Computed values

Crystal	Space group	Method	Result
CsNaS	P-6m2	PBEsol	volume of the conventional unit cell (Z = 1) 93.89 Å³
AgNbO<sub>3</sub>	Pmc2<sub>1</sub>	MS2	conventional cell volume 244.0 Å³; number of atoms in the cell 20; volume per atom 12.20 Å³
BaSnNbN<sub>3</sub>	P4/nmm	r2SCAN	cell volume (12 atoms) 207.8 Å³
InHgO	P4/mmm	PBEsol	cell volume V (Z = 1) 56.65 Å³; volume per atom 18.88 Å³
CaCeNb<sub>2</sub>O<sub>8</sub>	C2	r2SCAN	cell volume V 301.7 Å³; number of atoms in the cell 24; volume per atom 12.57 Å³
CdZrO<sub>3</sub>	Pnma	r2SCAN+D3(BJ)-ATM	unit cell volume (20 atoms) 251.1 Å³
CsVF3	P63/mmc	r2SCAN+U	volume of the unit cell 335.4 Å³; number of atoms in the cell 20
SnPbGe<sub>2</sub>	Pmn2<sub>1</sub>	r2SCAN	unit cell volume 241.6 Å³; number of atoms in the cell 8
Cd<sub>2</sub>SnGeP<sub>4</sub>	I-4	HSE06	unit cell volume 383.4 Å³; number of formula units Z 2; volume per atom 23.96 Å³
C11H14N4O9Zn	P-1	r2SCAN+rVV10	volume of the unit cell (78 atoms) 739.4 Å³
IrCu<sub>2</sub>Al<sub>3</sub>	P-3m1	PBEsol	volume of the conventional unit cell (Z = 1) 78.73 Å³; volume per atom 13.12 Å³
Mg<sub>4</sub>TaNbN<sub>6</sub>	C2	r2SCAN	unit cell volume 294.0 Å³; number of formula units Z 2
NaBeP	P4/nmm	r2SCAN	unit cell volume (6 atoms) 94.20 Å³; volume per atom 15.70 Å³
Hf<sub>4</sub>Fe<sub>2</sub>In<sub>5</sub>	P2/m	r2SCAN	volume of the unit cell 221.0 Å³; number of atoms in the cell 11; volume per atom 20.09 Å³
Zr<sub>3</sub>NiO	Cmcm	MACE-MPA-0 (machine-learned potential)	unit cell volume 330.5 Å³; number of formula units Z 4
W<sub>2</sub>Ru<sub>5</sub>Ni	Amm2	HSE12	cell volume V (16 atoms) 214.5 Å³; volume per atom 13.41 Å³
ZrIrCuIn	F-43m	PET-MAD-S 1.6 (machine-learned potential)	conventional cell volume 270.1 Å³; number of formula units Z 4
TiNbSi<sub>4</sub>	F222	PBE	volume of the unit cell 346.7 Å³; number of atoms in the cell 24
NbTe<sub>2</sub>	R-3m	r2SCAN+rVV10	unit cell volume (hexagonal axes, 9 atoms) 248.2 Å³
LaGaBiSb	C222<sub>1</sub>	r2SCAN+rVV10	unit cell volume (16 atoms) 457.6 Å³
In<sub>4</sub>AlP<sub>4</sub>Sb	Imm2	PET-OMAD-S (machine-learned potential)	volume of the conventional unit cell 517.8 Å³; number of formula units Z 2
La<sub>3</sub>Ir<sub>4</sub>Fe<sub>4</sub>B<sub>6</sub>	Fmm2	SevenNet-0 (machine-learned potential)	unit cell volume (68 atoms) 913.2 Å³
Cr<sub>2</sub>SSe	P3m1	PBEsol	unit cell volume 86.20 Å³; number of formula units Z 1
Sc6PtSeS	P-6	r2SCAN	unit cell volume 176.6 Å³; number of atoms in the cell 9